## LaVO4 (I41/a)
r2SCAN meta-GGA results
lowest optical phonon frequency at Γ (imaginary shown as negative): 105.6 cm^-1
average lattice thermal conductivity at 300 K: 4.842 W/(m·K)
phonon thermal conductivity perpendicular to the c-axis at 300 K: 5.276 W/(m·K)
κL along the c axis at 300 K: 3.975 W/(m·K)
mean κ_lat of the monoisotopic crystal at T = 300 K: 4.846 W/(m·K)